Computed values

Rb2LiSb (rubidium lithium antimonide) [F-43m]; HSE; unit cell volume (Z = 4) 549.3 Å³; volume per atom 34.33 Å³
MgZnTe2 (magnesium zinc telluride) [P3m1]; PET-OMat-S (machine-learned potential); volume of the conventional unit cell 128.3 Å³; number of formula units Z 1
B1 Te1 [R3m]; r2SCAN+rVV10; unit cell volume (hexagonal axes) 250.9 Å³; number of atoms in the cell 12
LuSiO2(BO3) [P21/c]; r²SCAN; unit cell volume (32 atoms) 372.2 Å³
Ni2HfSi (nickel hafnium silicide) [Pmma]; r²SCAN; unit cell volume (Z = 2) 106.8 Å³; volume per atom 13.35 Å³
Cl4 I2 Rb2 Te1 [I4/m]; GGA-PBEsol; volume of the unit cell 631.2 Å³; number of atoms in the cell 18
Cu2ZrAs2 (copper zirconium arsenide) [P-3m1]; r2SCAN+D3(BJ)+SOC; conventional cell volume 84.00 Å³; number of atoms in the cell 5; volume per atom 16.80 Å³
C1 Pb1 Si1 Sn1 [P3m1]; MACE-MPA-0 (machine-learned potential); cell volume V (Z = 2) 170.9 Å³
Ta5Ru6Ni [Immm]; r²SCAN; conventional cell volume 365.0 Å³; number of formula units Z 2
Mo2 Nb1 S4 Se2 [P3m1]; BEEF-vdW; volume of the unit cell (Z = 1) 190.8 Å³
Cr1 K2 N4 P1 [I-4]; r²SCAN; cell volume 227.8 Å³; number of atoms in the cell 16
intermetallic LiMgPdSn [F-43m]; HSE; unit cell volume (16 atoms) 269.6 Å³
Ge1 S4 Si1 [I-4]; r²SCAN; volume of the unit cell 279.2 Å³; number of atoms in the cell 12; volume per atom 23.27 Å³
cubic niobium-three-tin; AM05; unit-cell volume (8 atoms) 146.4 Å³
intermetallic SrAg2Ga [R-3m]; r²SCAN; volume of the conventional unit cell (hexagonal axes) 293.0 Å³; number of atoms in the cell 12
ScCo2Pb [Fm-3m]; rMS-RPBEl; unit-cell volume (Z = 4) 251.2 Å³; volume per atom 15.70 Å³